Calculated properties

| Compound | Symmetry | System | Functional | Result |
|---|---|---|---|---|
| Ti2VSi2Ge | Cmmm | - | DFT-PBEsol | volume 14.0 Å^3/atom |
| SrRhCuZn | R3m | - | DFT (r2SCAN) | principal component of the electric field gradient at the copper site 6.70 ×10²¹ V/m²; Cu-site field-gradient asymmetry parameter 0.00; magnitude of CQ(Cu) 35.6 MHz; highest ν_NQR(Cu) 17.8 MHz; principal component of the electric field gradient at the zinc site 8.17 ×10²¹ V/m²; Zn-site field-gradient asymmetry parameter 0.00 |
| copper zinc tin sulfide | #121 | point defect Al_{Sn}, in the growth limit that most favours this defect | r2SCAN with HSE06 band edges | formation energy with the Fermi level at midgap 0.36 eV |
| Cu3GaAl2Se6 | C2 | - | DFT (r2SCAN) | refractive index for light polarized at θ = 1° from z and φ = 180° from x 2.772; n (E ∥ b) 2.773; refractive index for light polarized at θ = 89° from z and φ = 0° from x 2.779 |
| Y₂Pt₃CuAl₄ | #115 | - | DFT (r2SCAN) | DOS(EF) 0.62 per eV per atom |
| Ho₂OsB₆ | #55 | - | DFT (r2SCAN) | ratio of absorption cross-section to particle volume for a small sphere suspended in water at wavelengths of 400 to 700 nm 9.4 μm²/μm³; ratio of absorption cross-section to particle volume for a small sphere suspended in water at wavelengths of 700 to 1350 nm 3.2 μm²/μm³ |
| ScGaO₃ | #194 | - | DFT (r2SCAN) | n-type DOS effective mass 0.40 m_0; conduction band effective density of states Nc at room temperature 6.3e+18 per cm³; spacing of the two lowest CBs 0.96 eV; effective hole mass 1.3 m_0; density of states effective mass of holes 1.9 m_0; effective DOS Nv (T = 300 K) 6.5e+19 per cm³ |
| NbW₂CrN₂ | #99 | - | MACE-MPA-0 (machine-learned potential) | single-crystal elastic constant C44 91.91 GPa; Poisson's ratio νH in the Hill approximation 0.348; aggregate compressional wave velocity VP 5.983 km s⁻¹; transverse sound velocity vt of the polycrystalline aggregate 2.886 km s⁻¹; Debye temperature ΘD from the average sound velocity 427.0 K |
| baddeleyite-type hafnium dioxide | - | O 1s core level | hybrid DFT (HSE06) | core-electron binding energy (CEBE) measured from the VB top 526.70 eV |
| pašavaite (Pd₃Pb₂Te₂) | - | - | DFT (r2SCAN) | computed Eg 0.00 eV |
| RbAcSiSe₄ | #11 | - | r2SCAN+rVV10 | principal component of the electric field gradient at the silicon site -1.04 ×10²¹ V/m²; Si-site field-gradient asymmetry parameter 0.93 |
| ordered CdTe₀.₂₅Se₀.₇₅ | #121 | - | G0W0 with spin-orbit coupling | computed Eg 1.50 eV |